At the PET-OMAD-S (machine-learned potential) level, Si1 Ti3 Zn2 Zr3 (P6̄2m) shows a Hill-averaged shear modulus GH of 32.32 GPa, an E_VRH of 87.85 GPa, an elastic constant C11 of 150.8 GPa, an elastic constant C12 of 64.62 GPa, an elastic constant C13 of 97.17 GPa and an elastic constant C33 of 115.2 GPa.

At the HSE level, Ca1 Ge2 Rh3 (P6/mmm) shows a Hill-averaged shear modulus GH of 82.62 GPa, an E_VRH of 210.0 GPa, an elastic constant C11 of 235.0 GPa, an elastic constant C12 of 71.53 GPa, an elastic constant C13 of 121.8 GPa and an elastic constant C33 of 313.4 GPa.

At the PET-MAD-S 1.6 (machine-learned potential) level, Ca1 F1 Pt1 (R3̄m) shows a Hill-averaged shear modulus GH of 17.68 GPa, an E_VRH of 49.94 GPa, an elastic constant C11 of 148.9 GPa, an elastic constant C12 of 128.3 GPa, an elastic constant C13 of 47.16 GPa and an elastic constant C33 of 133.3 GPa.

At the MACE-MPA-0 (machine-learned potential) level, Cu2 Mn1 S1 Se3 Sn1 (Cm) shows a Hill-averaged shear modulus GH of 17.19 GPa, an E_VRH of 46.54 GPa, a Hill-averaged Poisson ratio of 0.354, a longitudinal sound speed in the polycrystalline material of 3.868 km s⁻¹, a polycrystalline transverse sound velocity of 1.839 km s⁻¹ and an elastic Debye temperature θD of 215.7 K.